1. KAs4O6(N3) (P6/mmm), (11-20) surface, terminated by half a plane of O, with KAs4O2N3 beneath, from the bulk band edges: HSE surface ionization energy 5.5 eV
2. KCaBiI6(11-20) surface (P312), d_slab = 3.9 Å: HSE surface ionization energy 6.8 eV
3. Ni3Se4O10Cl2(021) surface (C2/m), terminated by O (out of SeO), with Se (out of SeO) and NiO2Cl beneath, from the bulk band edges: r2SCAN+U surface ionization energy 6.7 eV
4. Sr(VO)2(AsO4)2(011) surface (P212121), terminated by O3As (out of O5As), with O, As (out of OAs2) and O beneath, from the bulk band edges: HSE surface ionization energy 7.3 eV
5. NaSc2Al7C7(0001) surface (P-6m2): r²SCAN surface ionization energy 1.8 eV
6. La2W2O9(100) surface (P-1): r²SCAN surface ionization energy 7.4 eV
7. RbAg2Cl3, thin (010)-oriented layer, film thickness ~8 Å, plane indexed on the ordered lattice, Au replacing the outermost Ag atoms: GGA-PBEsol ionization energy 5.1 eV
8. BiSb3Se4Te2 (Cm), ultrathin sheet, 2-layer slab: r2SCAN+rVV10 (remark: doubtful) surface ionization energy 5.6 eV
9. SrZn(CO3)2(0001) surface (R-3), terminated by half a plane of Zn, with CO3 beneath, from the bulk band edges: r²SCAN surface ionization energy 6.8 eV
10. Sc6IrO12(0001) surface (R-3): r²SCAN surface ionization energy 6.3 eV
11. BaBiBS4 (C2/m), (100) surface, ending in S over Bi, from the bulk band edges: HSE surface ionization energy 5.9 eV
12. GeF2(101) surface (P212121): r2SCAN+D4 surface ionization energy 6.9 eV
13. cebaite-(Ce) (Ba3Ce2(CO3)5F2), (001) surface, terminated by 2 O, with BaC beneath, from the bulk band edges: r2SCAN+U surface ionization energy 3.5 eV